DFT results

r2SCAN predicts that TiMnIrGa [I$\bar{4}$m2] has an E_above_hull of 28 meV per atom, an E$_{coh}$ of 5.10 eV per atom, a theoretical density of 10.5 g/cm³ and an E$_{form}$ (SOC) of -0.624 eV per atom.

r2SCAN gives Li$_2$NiH$_6$ [Fm$\bar{3}$m] an E_above_hull of 8 meV per atom, an E$_{coh}$ of 2.68 eV per atom and a theoretical density of 2.02 g/cm³.

r2SCAN gives TlLaCr$_2$O$_8$ [P4/nnc] an E_above_hull of 0.0 meV per atom, an E$_{coh}$ of 5.22 eV per atom, a theoretical density of 5.19 g/cm³ and an E$_{form}$ (SOC) of -2.223 eV per atom.

r2SCAN+U predicts that CuAs$_2$O$_6$ [C2/m] has an E_above_hull of 0.0 meV per atom and a theoretical density of 5.76 g/cm³.

r2SCAN+U gives Rb3LiPu2O9 [P-3m1] an E_above_hull of 86 meV per atom and a theoretical density of 6.42 g/cm³.

r2SCAN+rVV10 gives KTl$_3$Sb$_2$Se$_6$ [C2/m] an E_above_hull of 24 meV per atom, an E$_{coh}$ of 2.99 eV per atom, a theoretical density of 6.69 g/cm³ and an E$_{form}$ (SOC) of -0.478 eV per atom.

r2SCAN predicts that BaCaBe$_2$(BO$_3$)$_2$F$_2$ [P$\bar{3}$c1] has an E_above_hull of 0.0 meV per atom, an E$_{coh}$ of 6.30 eV per atom and a theoretical density of 3.82 g/cm³.

r2SCAN+U+rVV10 predicts that CuRe2(NH3)4O8 [P-1] has an E_above_hull of 8 meV per atom, a theoretical density of 3.82 g/cm³ and an E$_{form}$ (SOC) of -0.954 eV per atom.

r2SCAN gives K$_3$CuGe$_4$ [Pmmn] an E_above_hull of 0.0 meV per atom, an E$_{coh}$ of 2.99 eV per atom and a theoretical density of 3.35 g/cm³.

r2SCAN predicts that AgPt$_2$S$_3$ [P$\bar{3}$m1] has an E_above_hull of 0.0 meV per atom, an E$_{coh}$ of 4.27 eV per atom, a theoretical density of 8.78 g/cm³ and an E$_{form}$ (SOC) of -0.407 eV per atom.

r2SCAN+U predicts that MgV$_4$O$_{10}$ [Amm2] has an E_above_hull of 67 meV per atom and a theoretical density of 3.18 g/cm³.

r2SCAN predicts that Sc2GaF9 [P-3m1] has an E_above_hull of 5 meV per atom, an E$_{coh}$ of 5.37 eV per atom and a theoretical density of 2.99 g/cm³.